## PbSi6C2Ge5 [R3m]
DFT (LDA) results
cell volume V (hexagonal axes): 775.3 Å³
number of atoms in the cell: 42

## WMo5 [C2/m]
PET-OMat-S (machine-learned potential) results
conventional cell volume: 190.2 Å³
number of atoms in the cell: 12
volume per atom: 15.85 Å³

## HfSiZrTiO8 [Pmm2]
MACE-MPA-0 (machine-learned potential) results
volume of the conventional unit cell (12 atoms): 215.5 Å³
volume per atom: 17.96 Å³

## InOF [R-3m]
r²SCAN+rVV10 results
volume of the unit cell (hexagonal axes, 18 atoms): 210.4 Å³

## Sr4H5F3 [P-43m]
DFT (r2SCAN) results
unit cell volume: 197.6 Å³
number of formula units Z: 1

## WCoGe2Si2 [P4/mmm]
MACE-MPA-0 (machine-learned potential) results
unit cell volume (6 atoms): 81.50 Å³

## Y2Ni2Al [Immm]
PET-OMat-S (machine-learned potential) results
cell volume V: 188.4 Å³
number of atoms in the cell: 10

## NiCuAl2 [P4/mmm]
DFT (r2SCAN) results
cell volume (4 atoms): 49.04 Å³

## AgCuAl2S4 [I-42m]
DFT (r2SCAN) results
volume of the conventional unit cell (16 atoms): 314.4 Å³

## TlAuS2 [Pnnm]
hybrid DFT (HSE06) results
cell volume V: 217.8 Å³
number of formula units Z: 2
volume per atom: 27.22 Å³

## MgHg4SeTe4 [Imm2]
DFT-PBEsol results
conventional cell volume: 656.8 Å³
number of formula units Z: 2
volume per atom: 32.84 Å³

## C6H4BrNO2Pb [C2/c]
r²SCAN+rVV10 results
unit cell volume: 1534 Å³
number of atoms in the cell: 120
volume per atom: 12.78 Å³

## ordered Ta0.5Nb0.5C [P-6m2]
PET-OMat-S (machine-learned potential) results
unit-cell volume: 53.23 Å³
number of atoms in the cell: 4

## Al [I4_1/amd]
DFT-PBEsol results
unit cell volume (4 atoms): 75.08 Å³

## LaTiNO2 [Pmma]
DFT-PBEsol results
unit cell volume: 120.6 Å³
number of atoms in the cell: 10

## ordered Sn0.1Si0.4Ge0.5 [R3m]
DFT-PBEsol results
unit cell volume (hexagonal axes, 30 atoms): 677.7 Å³

## Hg8Cd7PdO16 [C2/m]
hybrid DFT (HSE06) results
unit-cell volume (Z = 2): 1023 Å³

## BaSn2Ge4 [Cmcm]
r²SCAN+rVV10 results
volume of the unit cell: 708.4 Å³
number of formula units Z: 4
volume per atom: 25.30 Å³

## C14 YOs2 [P63/mmc]
BEEF-vdW results
unit cell volume: 218.6 Å³
number of atoms in the cell: 12

## CdCo2AsP [I4mm]
HISS results
remark: doubtful
volume of the conventional unit cell: 141.9 Å³
number of formula units Z: 2
volume per atom: 14.19 Å³

## Pb3(B3O7)(NO3) [Pnma]
BLYP results
remark: it relaxed far from the starting structure
unit cell volume: 1047 Å³
number of formula units Z: 4

## IrCo4Ag [P3m1]
optB86b-vdW results
volume of the conventional unit cell: 75.19 Å³
number of formula units Z: 1

## ordered In0.375Ga0.625Sb [I-4m2]
hybrid DFT (HSE06) results
cell volume V: 995.3 Å³
number of atoms in the cell: 32

## Ag3Al [Pmmn]
DFT-PBEsol results
cell volume: 129.4 Å³
number of atoms in the cell: 8
volume per atom: 16.17 Å³